Simulation summary

crystal, space group, functional, remark, result
FeCo5Pd2, P3m1, DFT-PBEsol, another spin order may be lower, net magnetic moment 11.11 μB per formula unit
CdZn4Se5, I-4m2, DFT-r2SCAN, -, magnetic moment per formula unit 0.00 μB
TiFeAl, Amm2, DFT-r2SCAN, -, magnetic moment 1.07 μB/formula unit
NaLiFe2Sn4O12, C2, r2SCAN+U, -, total magnetic moment per formula unit 0.00 μB